tetragonal Ca2NiRh3Ga4 in P-4m2, no. 115 by r²SCAN -> energy above hull 29 meV/atom, cohesive energy 4.33 eV/atom, states at Fermi level 0.37 per eV per atom, unenhanced Sommerfeld coefficient 8.8 mJ/(mol K²), density 6.85 g/cm³
Ta3GeN in Cmcm by r²SCAN -> energy above hull 90 meV/atom, cohesive energy 7.21 eV/atom, states at Fermi level 0.35 per eV per atom, unenhanced Sommerfeld coefficient 4.20 mJ/(mol K²), density 14.66 g/cm³, formation energy with spin-orbit coupling -0.703 eV/atom
CaRuGa2 in Pnma by r²SCAN -> energy above hull 0.0 meV/atom, cohesive energy 4.01 eV/atom, states at Fermi level 0.48 per eV per atom, unenhanced Sommerfeld coefficient 4.52 mJ/(mol K²), density 6.20 g/cm³
Ca2Cu3Al5 in Ibam by r²SCAN -> energy above hull 61 meV/atom, cohesive energy 3.68 eV/atom, states at Fermi level 0.37 per eV per atom, unenhanced Sommerfeld coefficient 8.6 mJ/(mol K²), density 3.69 g/cm³